DFT results

1. La<sub>6</sub>Ge<sub>3</sub>TeS<sub>2</sub> (space group C2/m, #12): r2SCAN+rVV10 states at the Fermi level per eV per atom of its element (La 5d) 0.13, states at the Fermi level per eV per atom of its element (La 4f) 0.032, states at the Fermi level per eV per atom of its element (Ge 4s) 0.00, states at the Fermi level per eV per atom of its element (Ge 4p) 0.26, states at the Fermi level per eV per atom of its element (Te 5s) 0.00, states at the Fermi level per eV per atom of its element (Te 5p) 0.054
2. Fe<sub>4</sub>Pd<sub>15</sub>Te (space group P4/mmm, #123): r2SCAN states at the Fermi level per eV per atom of its element (Fe 3d) 0.53, states at the Fermi level per eV per atom of its element (Pd 4d) 0.51, states at the Fermi level per eV per atom of its element (Te 5s) 0.034, states at the Fermi level per eV per atom of its element (Te 5p) 0.96
3. Sr<sub>7</sub>CaMnFe<sub>7</sub>O<sub>24</sub> (space group R3m, #160): r2SCAN+U states at the Fermi level per eV per atom of its element (Sr 4d) 0.003, states at the Fermi level per eV per atom of its element (Ca 3d) 0.002, states at the Fermi level per eV per atom of its element (Mn 3d) 0.056, states at the Fermi level per eV per atom of its element (Fe 3d) 0.10, states at the Fermi level per eV per atom of its element (O 2p) 0.15
4. ThCu<sub>2</sub>Sn<sub>2</sub> (space group P4/nmm, #129): r2SCAN states at the Fermi level per eV per atom of its element (Th 6d) 0.27, states at the Fermi level per eV per atom of its element (Th 5f) 0.27, states at the Fermi level per eV per atom of its element (Cu 3d) 0.048, states at the Fermi level per eV per atom of its element (Sn 5s) 0.030, states at the Fermi level per eV per atom of its element (Sn 5p) 0.16
5. Hf<sub>2</sub>Si (dihafnium silicide) (space group I4/mcm, #140): r2SCAN states at the Fermi level per eV per atom of its element (Hf 5d) 0.48, states at the Fermi level per eV per atom of its element (Si 3p) 0.085
6. ScZr<sub>3</sub> (space group Imm2, #44): r2SCAN states at the Fermi level per eV per atom of its element (Sc 3d) 0.62, states at the Fermi level per eV per atom of its element (Zr 4d) 0.70
7. Mn2Al3Si (space group Fd-3m): r2SCAN states at the Fermi level per eV per atom of its element (Mn 3d) 0.56, states at the Fermi level per eV per atom of its element (Al 3p) 0.11, states at the Fermi level per eV per atom of its element (Si 3p) 0.11
8. Sr<sub>2</sub>Rh<sub>2</sub>ZnGa (space group Ibam, #72): r2SCAN states at the Fermi level per eV per atom of its element (Sr 4d) 0.30, states at the Fermi level per eV per atom of its element (Rh 4d) 0.29, states at the Fermi level per eV per atom of its element (Zn 3d) 0.008, states at the Fermi level per eV per atom of its element (Ga 4s) 0.084, states at the Fermi level per eV per atom of its element (Ga 4p) 0.23
9. Au<sub>2</sub>CuAl (space group Cm, #8): r2SCAN states at the Fermi level per eV per atom of its element (Au 5d) 0.069, states at the Fermi level per eV per atom of its element (Cu 3d) 0.091, states at the Fermi level per eV per atom of its element (Al 3p) 0.30
10. Sc<sub>4</sub>MgRhCu<sub>2</sub> (space group R-3m, #166): r2SCAN states at the Fermi level per eV per atom of its element (Sc 3d) 0.89, states at the Fermi level per eV per atom of its element (Rh 4d) 0.21, states at the Fermi level per eV per atom of its element (Cu 3d) 0.13
11. La<sub>2</sub>Ge<sub>3</sub> (space group Immm, #71): r2SCAN states at the Fermi level per eV per atom of its element (La 5d) 0.38, states at the Fermi level per eV per atom of its element (La 4f) 0.047, states at the Fermi level per eV per atom of its element (Ge 4s) 0.029, states at the Fermi level per eV per atom of its element (Ge 4p) 0.19
12. Au7In2SnBi2 (space group C2/m): r2SCAN states at the Fermi level per eV per atom of its element (Bi 6p) 0.51